First-principles data

cubic V$_{6}$WCo (No. 200)
functional: DFT (r2SCAN)
CIE L*: 84
a* value: 0.00
b* (CIELAB color): 1
C*: 1